Task: estimate the HSE result for Cd₂GeTe₄ (space group I4̄2m).
Answer: unit cell volume 500.1 Å³, number of formula units Z 2 and volume per atom 35.72 Å³

Task: estimate the DFT-LDA result for the indium nitride InN (space group P6̄m2).
Answer: unit cell volume (2 atoms) 26.03 Å³

Task: estimate the r²SCAN result for SrLa2W2ReN9 (space group P-1).
Answer: conventional cell volume 531.9 Å³, number of atoms in the cell 30 and volume per atom 17.73 Å³

Task: estimate the GFN1-xTB (tight binding) result for SnSi₅C₃Ge₃ (space group P3m1).
Answer: conventional cell volume 206.3 Å³ and number of atoms in the cell 12